Computed values

r²SCAN+rVV10 predicts that Tl₂NaSbCl₆ (P2₁/c, #14) has an energy above the ground-state hull of 18 meV/atom, a cohesion energy of 3.01 eV per atom, a D_calc of 4.53 g/cm3 and a spin-orbit-corrected formation energy per atom of -1.314 eV per atom.
r2SCAN predicts that CuYNa₂F₈ (P-1, #2) has an energy above the ground-state hull of 91 meV/atom, a cohesion energy of 4.43 eV per atom and a D_calc of 3.53 g/cm3.
r²SCAN+rVV10 gives CsMgScI6 (P312) an energy above the ground-state hull of 59 meV/atom, a cohesion energy of 3.13 eV per atom, a D_calc of 3.88 g/cm3 and a spin-orbit-corrected formation energy per atom of -1.392 eV per atom.
When Sb2Te3 (R-3m) is measured, the cohesive energy is 2.53 eV per atom (heats of formation), the density is 6.5 g/cm³ (rhombohedral) and the formation enthalpy is -56.5 kJ/mol, or -0.117 eV/atom (rhombohedral, 298 K). r²SCAN+rVV10 predicts that rhombohedral Sb₂Te₃ has an energy above the ground-state hull of 0.0 meV/atom, a cohesion energy of 2.75 eV per atom, a D_calc of 6.33 g/cm3 and a spin-orbit-corrected formation energy per atom of -0.125 eV per atom.
r²SCAN+U gives VCrO₃ (P1, #1) an energy above the ground-state hull of 6 meV/atom and a D_calc of 5.05 g/cm3.
r²SCAN+rVV10 gives AgKRbSb (P2₁/m, #11) an energy above the ground-state hull of 0.0 meV/atom, a cohesion energy of 2.40 eV per atom, a D_calc of 4.20 g/cm3 and a spin-orbit-corrected formation energy per atom of -0.474 eV per atom.
r²SCAN+rVV10 predicts that BiSr₃P (P2₁/c, #14) has an energy above the ground-state hull of 62 meV/atom, a cohesion energy of 3.54 eV per atom, a D_calc of 4.79 g/cm3 and a spin-orbit-corrected formation energy per atom of -1.150 eV per atom.
r²SCAN+rVV10 predicts that Al₂CuSe₃I (Cm, #8) has an energy above the ground-state hull of 28 meV/atom, a cohesion energy of 3.81 eV per atom, a D_calc of 4.58 g/cm3 and a spin-orbit-corrected formation energy per atom of -0.777 eV per atom.
r2SCAN predicts that PtLa₂O₄ (Cmce, #64) has an energy above the ground-state hull of 36 meV/atom, a cohesion energy of 6.37 eV per atom, a D_calc of 8.35 g/cm3 and a spin-orbit-corrected formation energy per atom of -2.811 eV per atom.
r²SCAN+rVV10 predicts that ErAgCs₂Cl₆ (Fm-3m, #225) (remark: 4f levels left out) has an energy above the ground-state hull of 0.0 meV/atom and a D_calc of 4.23 g/cm3.
r²SCAN+rVV10 gives C₁₁H₁₀MoNO₄Pt (P-1, #2) an energy above the ground-state hull of 295 meV/atom, a cohesion energy of 5.13 eV per atom, a D_calc of 2.87 g/cm3 and a spin-orbit-corrected formation energy per atom of -0.258 eV per atom.
r2SCAN predicts that ZnNaPO₄ (P2₁/c, #14) has an energy above the ground-state hull of 0.0 meV/atom, a cohesion energy of 4.75 eV per atom and a D_calc of 3.19 g/cm3.
r²SCAN+U+rVV10 predicts that InMnLiBr₄ (P2₁/m, #11) has an energy above the ground-state hull of 83 meV/atom and a D_calc of 4.04 g/cm3.
r²SCAN+rVV10 gives InKBr₄ (Pnna, #52) an energy above the ground-state hull of 0.0 meV/atom, a cohesion energy of 2.92 eV per atom and a D_calc of 3.80 g/cm3.
r2SCAN gives CdNpMoO6 (P42nm) an energy above the ground-state hull of 137 meV/atom, a cohesion energy of 5.51 eV per atom, a D_calc of 7.42 g/cm3 and a spin-orbit-corrected formation energy per atom of -2.385 eV per atom.
r2SCAN predicts that Pb5Zr3Ti2O15 (R3m) has an energy above the ground-state hull of 38 meV/atom, a cohesion energy of 5.95 eV per atom, a D_calc of 7.91 g/cm3 and a spin-orbit-corrected formation energy per atom of -2.563 eV per atom.
r²SCAN+U+rVV10 gives CrBrCl₂ (C2/m, #12) an energy above the ground-state hull of 1 meV/atom and a D_calc of 3.55 g/cm3.
r²SCAN+rVV10 gives BiTlGeS₄ (P2₁/c, #14) an energy above the ground-state hull of 0.0 meV/atom, a cohesion energy of 3.52 eV per atom, a D_calc of 5.72 g/cm3 and a spin-orbit-corrected formation energy per atom of -0.409 eV per atom.
r2SCAN predicts that VTiLa₂N₅ (Cmc2₁, #36) has an energy above the ground-state hull of 27 meV/atom, a cohesion energy of 6.12 eV per atom and a D_calc of 6.04 g/cm3.
r²SCAN+rVV10 predicts that CdPb₂O₂Cl₂ (C2/m, #12) has an energy above the ground-state hull of 0.0 meV/atom, a cohesion energy of 3.70 eV per atom, a D_calc of 6.99 g/cm3 and a spin-orbit-corrected formation energy per atom of -1.357 eV per atom.
r²SCAN+U predicts that PuTlNa₂I₆ (R3, #146) has an energy above the ground-state hull of 17 meV/atom and a D_calc of 4.89 g/cm3.
r2SCAN gives PuHF₄ (Cmcm, #63) an energy above the ground-state hull of 54 meV/atom, a cohesion energy of 4.81 eV per atom, a D_calc of 6.38 g/cm3 and a spin-orbit-corrected formation energy per atom of -3.272 eV per atom.
r²SCAN+U gives CoCu₆O₈ (Fm-3m, #225) (remark: One compound that might be among its lowest competing phases, Cu5Co19O32 (structure by analogy, space group R3m, with 56 atoms in its primitive cell), went uncalculated, so the energy above the hull may be too low) an energy above the ground-state hull of 35 meV/atom.
r²SCAN+U predicts that Cr₂Ga₃Y₃O₁₂ (Ia-3d, #230) has an energy above the ground-state hull of 0.0 meV/atom and a D_calc of 5.53 g/cm3.
As measured, Y2SrO4 (Pnma) has a density of 5.28 g/cm³ (ceramic, 298 K, bulk density of sintered sample, 98.8% dense). r2SCAN predicts that CaFe2O4-type Y₂SrO₄ has an energy above the ground-state hull of 0.0 meV/atom, a cohesion energy of 6.68 eV per atom and a D_calc of 5.35 g/cm3.
Measurements on OsP2 (Pnnm) find a density of 9.531 g/cm³ (loellingite, 298 K) and a formation enthalpy of -31.5 kcal/mol (298 K). r2SCAN predicts that marcasite-type OsP₂ (Pnnm, #58) has an energy above the ground-state hull of 0.0 meV/atom, a cohesion energy of 5.57 eV per atom, a D_calc of 9.44 g/cm3 and a spin-orbit-corrected formation energy per atom of -0.591 eV per atom.
r²SCAN+rVV10 predicts that C₁₆H₁₂Br₂N₄O (Fdd2, #43) has an energy above the ground-state hull of 347 meV/atom, a cohesion energy of 5.03 eV per atom and a D_calc of 1.96 g/cm3.
r2SCAN gives ZnAgF₄ (P2₁/c, #14) an energy above the ground-state hull of 29 meV/atom, a cohesion energy of 3.24 eV per atom and a D_calc of 5.36 g/cm3.
r2SCAN predicts that InS₂H (Pmn2₁, #31) has an energy above the ground-state hull of 18 meV/atom, a cohesion energy of 3.19 eV per atom and a D_calc of 4.05 g/cm3.
r²SCAN+rVV10 gives ordered BiSBr₀.₅Cl₀.₅ (Pmm2, #25) an energy above the ground-state hull of 61 meV/atom, a cohesion energy of 3.02 eV per atom, a D_calc of 5.69 g/cm3 and a spin-orbit-corrected formation energy per atom of -0.561 eV per atom.
r²SCAN+U predicts that Co₇O₁₂As₂ (Imma, #74) has an energy above the ground-state hull of 0.0 meV/atom and a D_calc of 5.57 g/cm3.
r²SCAN+rVV10 predicts that CePb₃Tl₂Se₆ (C2/m, #12) has an energy above the ground-state hull of 24 meV/atom, a cohesion energy of 3.79 eV per atom, a D_calc of 7.68 g/cm3 and a spin-orbit-corrected formation energy per atom of -0.835 eV per atom.